Computed values

[Boltzmann equation in r2SCAN+U, with Cu's mass set to 16] delafossite CuGaO2 (space group R-3m), temperature: 300, mass of: Cu, mass: 16.0: κC/(κP + κC) at T = 300 K (phonon BTE, r2SCAN+U, mass substitution on one element) = 0.64 %, τ_4ph⁻¹/τ_tot⁻¹ of heat-carrying modes (300 K, BTE, r²SCAN+U, modified mass for one element) = 9.6 %, phonon MFP at 50% κL accumulation at 300 K from the r2SCAN+U BTE with the atomic mass of one element modified = 125.4 nm, lattice thermal conductivity along the a axis at 300 K from the Boltzmann transport equation using r²SCAN+U, with the mass of one element altered = 26.56 W/(m K), lattice thermal conductivity along the b axis at 300 K (BTE, r2SCAN+U) with the atomic mass of one element modified = 26.56 W/(m K), r²SCAN+U Boltzmann transport lattice thermal conductivity κ_lat along c at 300 K with one element assigned a different mass = 38.98 W/(m K)